Simulation summary

At the r2SCAN+rVV10 level, monoclinic Ca4SnBi2 [C2/m] shows a volume of the unit cell of 459.1 Å³ and a number of atoms in the cell of 14.
At the PET-MAD-S 1.6 (machine-learned potential) level, ZrS2 [Pca21] shows a unit cell volume (12 atoms) of 242.9 Å³.
At the DFT-r2SCAN level, Cu5Si2Se7 [C2] shows a volume of the conventional unit cell of 576.2 Å³, a number of formula units Z of 2 and a volume per atom of 20.58 Å³.
According to MACE-MPA-0 (machine-learned potential), monoclinic AlGaAs2 [Cm] has a unit-cell volume of 378.2 Å³, a number of atoms in the cell of 16 and a volume per atom of 23.64 Å³.
According to DFT-PBEsol, orthorhombic Zn2Hg2SSe2Te [Amm2] has a volume of the conventional unit cell of 416.4 Å³ and a number of formula units Z of 2.
According to rSCAN, orthorhombic Li2FeAlO4 [Pmn2_1] has a unit cell volume of 166.4 Å³, a number of atoms in the cell of 16 and a volume per atom of 10.40 Å³.
According to SevenNet-l3i5 (machine-learned potential), HfZrSi2 [P4/mmm] has a volume of the conventional unit cell (4 atoms) of 78.16 Å³ and a volume per atom of 19.54 Å³.
At the DFT-PBEsol level, Ga2AlSbAs2 [Cm] shows a unit cell volume (24 atoms) of 592.1 Å³ and a volume per atom of 24.67 Å³.
At the DFT-PBEsol level, tetragonal Ta2V2Cr7WMo4 [I-42m] shows a volume of the unit cell (Z = 2) of 434.2 Å³ and a volume per atom of 13.57 Å³.
According to DFT-r2SCAN, PtSi3 [R-3m] has a unit cell volume (hexagonal axes, Z = 6) of 430.8 Å³.
At the DFT-r2SCAN level, tetragonal Au2MgZn [P4/mmm] shows a unit cell volume of 66.03 Å³ and a number of formula units Z of 1.
According to MACE-MPA-0+D3(BJ) (machine-learned potential), tetragonal Sr2HfTiO6 [P4/m] has a volume of the unit cell of 128.6 Å³ and a number of formula units Z of 1.
According to SevenNet-0 (machine-learned potential), tetragonal Hf2As [P4/nmm] has a conventional cell volume of 115.7 Å³ and a number of atoms in the cell of 6.
According to DFT-r2SCAN, monoclinic Na2Mg2Al(PO4)3 [C2] has a conventional cell volume (Z = 2) of 572.0 Å³.
According to DFT-r2SCAN, HfCu2 [P6/mmm] has a unit cell volume of 44.19 Å³ and a number of formula units Z of 1.
According to DFT (LDA), B1 MgSe has a cell volume V of 156.8 Å³, a number of formula units Z of 4 and a volume per atom of 19.60 Å³.
According to DFT (LDA), cubic PtN2 [Pa-3] has a unit cell volume of 108.3 Å³ and a number of atoms in the cell of 12.
At the DFT-PBEsol level, tetragonal CaRuP [P4/nmm] shows a unit cell volume of 109.9 Å³, a number of formula units Z of 2 and a volume per atom of 18.31 Å³.
At the DFT-PBE level, GaSb shows a volume of the unit cell of 240.1 Å³, a number of atoms in the cell of 8 and a volume per atom of 30.02 Å³.
At the DFT-HSE06 level, cubic Ti6PtAl [Pm-3] shows a unit cell volume (8 atoms) of 129.5 Å³.
According to r2SCAN+rVV10, hexagonal AcI3 [P6_3/mmc] has a conventional cell volume of 423.9 Å³ and a number of atoms in the cell of 8.
At the PET-MAD-S 1.6 (machine-learned potential) level, orthorhombic TaTiSi2 [Pmn2_1] shows a unit cell volume (8 atoms) of 118.4 Å³.
According to DFT-r2SCAN, CoMoN2 [R3m] has a conventional cell volume (hexagonal axes, Z = 3) of 122.4 Å³.
According to PET-MAD-S 1.6 (machine-learned potential), hexagonal ZrIrAl [P-62m] has a volume of the unit cell (Z = 3) of 155.8 Å³.
At the DFT-PBEsol level, trigonal PtNi3GeSi [P3m1] shows a conventional cell volume of 149.9 Å³ and a number of formula units Z of 2.
According to DFT-PBEsol, tetragonal TiNbSb [I4/mmm] has a unit cell volume of 227.6 Å³, a number of atoms in the cell of 12 and a volume per atom of 18.96 Å³.
According to rev-vdW-DF2, GeZnO2 [P4mm] has a volume of the conventional unit cell of 60.17 Å³ and a number of formula units Z of 1.
At the r2SCAN+rVV10 level, K2WSe4 [Pnma] shows a conventional cell volume (28 atoms) of 862.4 Å³.
At the DFT-r2SCAN level, SnPtO4 [Cmmm] shows a cell volume V of 138.9 Å³ and a number of formula units Z of 2.
At the DFT-PBE level, cubic HfPd3 [Pm-3m] shows a volume of the unit cell of 64.72 Å³ and a number of atoms in the cell of 4.
According to DFT (LDA), rhombohedral BaBi2ZrO6 [R-3] has a unit cell volume (hexagonal axes) of 498.7 Å³ and a number of formula units Z of 3.
According to r2SCAN+U, orthorhombic CsMn2V2O7Cl [Pma2] has a unit cell volume (Z = 2) of 439.4 Å³.